When CaGa2Te4 [I422] is calculated with r2SCAN+rVV10 and r2SCAN, the elastic constant (C11) is 40.8 GPa, the elastic constant (C12) is 28.8 GPa, the elastic constant (C13) is 16.8 GPa, the elastic constant (C33) is 85.0 GPa, the elastic constant (C44) is 21.0 GPa and the elastic constant (C66) is 21.1 GPa.

We ran DFT-r2SCAN on Cu3Zn4Al [C2/m] and found that its elastic constant (C46) is 1.6 GPa.

When Ag7VF12 [R-3] is calculated with DFT-r2SCAN, the elastic constant (C15) is -0.3 GPa.

We ran DFT-r2SCAN on Ba3Au2In4 [C2/m] and found that its elastic constant (C46) is -0.6 GPa.

When SrCeP2 [R-3m] is calculated with r2SCAN+rVV10, the elastic constant (C11) is 124 GPa, the elastic constant (C12) is 37.3 GPa, the elastic constant (C13) is 46.0 GPa, the elastic constant (C33) is 104 GPa, the elastic constant (C44) is 48.4 GPa and the elastic constant (C14) is 15.1 GPa.

When Na(ClO2)F2 [Cmcm] is calculated with DFT-r2SCAN, the elastic constant (C44) is 8.7 GPa, the elastic constant (C55) is 7.2 GPa and the elastic constant (C66) is 3.4 GPa.

When C18H12Br5Fe2N6S6 [R3] is calculated with r2SCAN+rVV10, the elastic constant (C11) is 21.9 GPa, the elastic constant (C12) is 10.7 GPa, the elastic constant (C13) is 10.2 GPa, the elastic constant (C33) is 18.4 GPa, the elastic constant (C44) is 7.8 GPa and the elastic constant (C14) is -0.7 GPa.

We ran DFT-r2SCAN on ScHf5Zn6 [Immm] and found that its elastic constant (C44) is 86.5 GPa, its elastic constant (C55) is 23.0 GPa and its elastic constant (C66) is 86.7 GPa.

When Mn2HfWO8 [Cmmm] is calculated with r2SCAN+U, the elastic constant (C11) is 499 GPa, the elastic constant (C12) is 16.1 GPa, the elastic constant (C13) is 119 GPa, the elastic constant (C22) is 192 GPa, the elastic constant (C23) is 89.5 GPa and the elastic constant (C33) is 500 GPa.

When Cu3Zn [Pm-3m] is calculated with DFT-r2SCAN, the elastic constant (C11) is 179 GPa, the elastic constant (C12) is 134 GPa and the elastic constant (C44) is 85.4 GPa.

When Mg2Pt3O8 [C2/m] is calculated with DFT-r2SCAN, the elastic constant (C46) is -8.9 GPa.

When Sr7Pd4O15 [Pc] is calculated with DFT-r2SCAN, the elastic constant (C11) is 219 GPa, the elastic constant (C12) is 73.8 GPa, the elastic constant (C13) is 79.3 GPa, the elastic constant (C22) is 171 GPa, the elastic constant (C23) is 74.2 GPa and the elastic constant (C33) is 151 GPa.

When BaAuGe2 [Cmcm] is calculated with DFT-r2SCAN, the elastic constant (C44) is 39.0 GPa, the elastic constant (C55) is 32.6 GPa and the elastic constant (C66) is 38.6 GPa.

We ran DFT-r2SCAN on Rb2Sn(OH)6 [R-3] and found that its elastic constant (C11) is 48.1 GPa, its elastic constant (C12) is 18.6 GPa, its elastic constant (C13) is 27.4 GPa, its elastic constant (C33) is 44.8 GPa, its elastic constant (C44) is 19.9 GPa and its elastic constant (C14) is 8.2 GPa.

We ran DFT-r2SCAN on Ca5Al [C2/m] and found that its elastic constant (C44) is 18.9 GPa, its elastic constant (C55) is 10.9 GPa, its elastic constant (C66) is 18.1 GPa, its elastic constant (C15) is -5.3 GPa, its elastic constant (C25) is -3.1 GPa and its elastic constant (C35) is 8.1 GPa.

We ran DFT-r2SCAN on TmCuAl [P-62m] and found that its elastic constant (C11) is 148 GPa, its elastic constant (C12) is 57.0 GPa, its elastic constant (C13) is 80.2 GPa, its elastic constant (C33) is 121 GPa and its elastic constant (C44) is 74.5 GPa.

We ran DFT-r2SCAN on MgRuBi [P4/nmm] and found that its elastic constant (C11) is 164 GPa, its elastic constant (C12) is 44.7 GPa, its elastic constant (C13) is 41.8 GPa, its elastic constant (C33) is 128 GPa, its elastic constant (C44) is 18.9 GPa and its elastic constant (C66) is 64.6 GPa.

When Na2NiVF7 [Imma] is calculated with r2SCAN+U, the elastic constant (C44) is 41.5 GPa, the elastic constant (C55) is 29.7 GPa and the elastic constant (C66) is 37.4 GPa.

When VMnP2 [Pmc21] is calculated with DFT-r2SCAN, the elastic constant (C11) is 149 GPa, the elastic constant (C12) is 25.2 GPa, the elastic constant (C13) is 10.9 GPa, the elastic constant (C22) is 188 GPa, the elastic constant (C23) is 61.1 GPa and the elastic constant (C33) is 145 GPa.

We ran DFT-r2SCAN on V4MoCr3 [Pmmm] and found that its elastic constant (C11) is 302 GPa, its elastic constant (C12) is 76.4 GPa, its elastic constant (C13) is 57.1 GPa, its elastic constant (C22) is 225 GPa, its elastic constant (C23) is 113 GPa and its elastic constant (C33) is 200 GPa.

When CoRh2Ir8 [C2/m] is calculated with DFT-r2SCAN, the elastic constant (C46) is 0.8 GPa.

When SrLaAgSe3 [Cmcm] is calculated with r2SCAN+rVV10 (remark: elastically unstable), the elastic constant (C44) is -2.7 GPa, the elastic constant (C55) is 25.8 GPa and the elastic constant (C66) is 32.9 GPa.

We ran DFT-r2SCAN on 6H-Ba3LuIr2O9 and found that its elastic constant (C11) is 208 GPa, its elastic constant (C12) is 96.6 GPa, its elastic constant (C13) is 92.9 GPa, its elastic constant (C33) is 262 GPa and its elastic constant (C44) is 43.2 GPa.

When antiperovskite Li3OBr [Pm-3m] is calculated with DFT-r2SCAN, the elastic constant (C11) is 92.2 GPa, the elastic constant (C12) is 33.8 GPa and the elastic constant (C44) is 49.5 GPa.

When IrPd3Al4 [R3] is calculated with DFT-r2SCAN, the elastic constant (C11) is 268 GPa, the elastic constant (C12) is 128 GPa, the elastic constant (C13) is 138 GPa, the elastic constant (C33) is 279 GPa, the elastic constant (C44) is 68.6 GPa and the elastic constant (C14) is 1.8 GPa.

We ran r2SCAN+U on LiCoPdO4 [Imma] and found that its elastic constant (C11) is 246 GPa, its elastic constant (C12) is 76.9 GPa, its elastic constant (C13) is 100 GPa, its elastic constant (C22) is 255 GPa, its elastic constant (C23) is 117 GPa and its elastic constant (C33) is 220 GPa.

We ran r2SCAN+U on Ca2CoNbO6 [P21/c] and found that its elastic constant (C44) is 111 GPa, its elastic constant (C55) is 97.6 GPa, its elastic constant (C66) is 124 GPa, its elastic constant (C15) is -0.7 GPa, its elastic constant (C25) is -4.3 GPa and its elastic constant (C35) is 8.4 GPa.

When LiEu2Fe2N3 [C2/c] is calculated with DFT-r2SCAN, the elastic constant (C46) is -16.9 GPa.

When TiSnTe6 [C2/m] is calculated with r2SCAN+rVV10, the elastic constant (C44) is 23.0 GPa, the elastic constant (C55) is 9.3 GPa, the elastic constant (C66) is 9.7 GPa, the elastic constant (C15) is 0.8 GPa, the elastic constant (C25) is -1.2 GPa and the elastic constant (C35) is -4.2 GPa.

When Mg4Au2In [R-3m] is calculated with DFT-r2SCAN, the elastic constant (C11) is 108 GPa, the elastic constant (C12) is 60.8 GPa, the elastic constant (C13) is 37.5 GPa, the elastic constant (C33) is 91.5 GPa, the elastic constant (C44) is 23.3 GPa and the elastic constant (C14) is -13.8 GPa.

When Li2MnSiO4 [Pc] is calculated with r2SCAN+U, the elastic constant (C46) is 2.0 GPa.

When CsLiSO3·2H2O [Cm] is calculated with DFT-r2SCAN, the elastic constant (C44) is 7.2 GPa, the elastic constant (C55) is 8.2 GPa, the elastic constant (C66) is 5.8 GPa, the elastic constant (C15) is 0.6 GPa, the elastic constant (C25) is -1.5 GPa and the elastic constant (C35) is -0.3 GPa.